Calculated properties

* strontium magnesium niobate in No. 165: r2SCAN net magnetization 0.0 μB per atom